First-principles data

LDA predicts that Hf2TiSe3S3 in P1, no. 1 has a cell volume V of 189.7 Å³ and a number of atoms in the cell of 9.
LDA gives KO (potassium peroxide) in P6_3/mmc, no. 194 a volume of the unit cell of 129.3 Å³ and a number of atoms in the cell of 8.
rev-vdW-DF2 gives PdPtS2 in R3m, no. 160 a cell volume (hexagonal axes, 12 atoms) of 211.4 Å³.
r2SCAN+rVV10 predicts that NiTe3 in P-3m1 has a unit cell volume (12 atoms) of 295.2 Å³ and a volume per atom of 24.60 Å³.
r2SCAN+rVV10 gives NbBS in R-3m a cell volume V (hexagonal axes) of 253.8 Å³, a number of formula units Z of 6 and a volume per atom of 14.10 Å³.
r²SCAN predicts that Hf12O23 in P1, no. 1 has a volume of the unit cell of 413.4 Å³ and a number of formula units Z of 1.
r²SCAN predicts that Sr2Pt3CuSi4 in P-4m2, no. 115 has a unit-cell volume (10 atoms) of 181.2 Å³ and a volume per atom of 18.12 Å³.
HSEsol gives α′-Ag3In in Pm-3m, no. 221 a unit-cell volume of 71.20 Å³ and a number of formula units Z of 1.
r²SCAN gives Cu12Fe17RuO40 in P-1 a cell volume V of 732.2 Å³, a number of atoms in the cell of 70 and a volume per atom of 10.46 Å³.
r²SCAN predicts that NaNbO3 (sodium niobium oxide) in Pmn2_1, no. 31 has a unit cell volume (Z = 4) of 236.8 Å³.
GFN1-xTB (tight binding) predicts that ordered Sn0.25Si0.75 in R3m, no. 160 has a unit cell volume (hexagonal axes) of 289.5 Å³ and a number of atoms in the cell of 12.
r2SCAN+rVV10 gives Nb5S8F2 in R3m, no. 160 a unit cell volume (hexagonal axes) of 1789 Å³ and a number of formula units Z of 6.
GGA-PBE predicts that wurtzite zinc(II) sulfide in P6_3mc, no. 186 has a unit-cell volume (Z = 2) of 80.81 Å³.
Stillinger-Weber (force field) gives Zn3SSeTe in Cm, no. 8 a cell volume (Z = 2) of 285.2 Å³ and a volume per atom of 23.77 Å³.
SevenNet-0+D3(BJ) (machine-learned potential) gives Cd2HgTe3 in Cmc2_1, no. 36 a unit cell volume (24 atoms) of 839.8 Å³.
GGA-PBE predicts that M-yttrium tantalate in C2/c, no. 15 has a cell volume V of 301.2 Å³ and a number of atoms in the cell of 24.
GGA-PBE gives smithsonite (zinc carbonate) a conventional cell volume (hexagonal axes) of 291.8 Å³ and a number of formula units Z of 6.
r2SCAN+U predicts that CsFeGaF6 in Imma, no. 74 has a conventional cell volume (Z = 4) of 561.2 Å³.
r2SCAN+D4 gives Hg2NbOF5 in P1, no. 1 a conventional cell volume of 152.2 Å³, a number of atoms in the cell of 9 and a volume per atom of 16.91 Å³.
HISS gives Ni5Sn in Cmmm (remark: doubtful: the cell isn't fully relaxed) a conventional cell volume of 156.1 Å³ and a number of atoms in the cell of 12.
r²SCAN gives HgAl2S4 in Fd-3m a conventional cell volume (Z = 8) of 1099 Å³.
HSE predicts that PtGeS in Pca2_1, no. 29 has a volume of the conventional unit cell (Z = 4) of 202.7 Å³.
SevenNet-0 (machine-learned potential) predicts that Y3PBi2 in P-3m1 has a unit-cell volume of 169.3 Å³ and a number of formula units Z of 1.
WC gives Sr2AgTl in P2_1/m, no. 11 (remark: doubtful: it relaxed to a cell whose proportions differ from the given one's by over 8%) a volume of the unit cell (8 atoms) of 257.2 Å³.
r2SCAN+rVV10 predicts that BaZnTiSe4 in P4/nbm has a conventional cell volume (14 atoms) of 407.3 Å³.
GGA-PBEsol gives HfTiRuN3 in P3m1, no. 156 a conventional cell volume (6 atoms) of 60.34 Å³.
r2SCAN+rVV10 predicts that Mg2ZnBeTe4 in Pmn2_1, no. 31 has a unit cell volume of 465.6 Å³ and a number of formula units Z of 2.
GGA-PBEsol predicts that Pd3Ni3Ag2AuIn6 in R3 has a unit-cell volume (hexagonal axes) of 795.7 Å³ and a number of formula units Z of 3.
PBEsol+D3(BJ) gives K3TeF in Pm-3m, no. 221 a volume of the unit cell of 133.0 Å³, a number of atoms in the cell of 5 and a volume per atom of 26.60 Å³.
r²SCAN predicts that Ta3Ge in I-4 has a cell volume V of 553.0 Å³ and a number of formula units Z of 8.
r²SCAN predicts that LiGdCu2P2 in P-3m1, no. 164 has a unit-cell volume (Z = 1) of 90.78 Å³.
SOGGA gives HfCu in P4/nmm, no. 129 a volume of the unit cell of 64.78 Å³ and a number of formula units Z of 2.